monoclinic Pb2LiK3O6 (space group C2/m, monoclinic) / r²SCAN+rVV10 / mass density: 6.04 g/cm^3 / cohesive energy of the solid: 3.82 eV per atom
tetragonal MoScGe (space group P4/nmm, tetragonal) / r2SCAN meta-GGA / mass density: 6.69 g/cm^3 / cohesive energy of the solid: 5.07 eV per atom / Fermi-level density of states: 0.732 per eV per atom
monoclinic MnNi5O8 (space group C2/m, monoclinic) / r²SCAN+U / mass density: 5.68 g/cm^3 / decomposition energy (negative if stable): 38 meV/atom
hexagonal GdBrCl (space group P6_3mc, hexagonal) / r²SCAN+rVV10 / mass density: 5.41 g/cm^3 / cohesive energy of the solid: 4.56 eV per atom
orthorhombic LaPS4 (space group Pnna, orthorhombic) / r²SCAN+rVV10 / mass density: 3.60 g/cm^3 / cohesive energy of the solid: 4.62 eV per atom
rhombohedral ordered Hf0.5Ti0.5N (space group R-3m, rhombohedral) / r2SCAN meta-GGA / mass density: 9.95 g/cm^3 / cohesive energy of the solid: 7.05 eV per atom / Fermi-level density of states: 0.39 per eV per atom
tetragonal BiPdLa (space group P4/nmm, tetragonal) / r2SCAN meta-GGA / mass density: 9.18 g/cm^3 / cohesive energy of the solid: 4.07 eV per atom / Fermi-level density of states: 0.364 per eV per atom
tetragonal NiSrSi2O6 (space group I4/m, tetragonal) / r²SCAN+U / mass density: 3.70 g/cm^3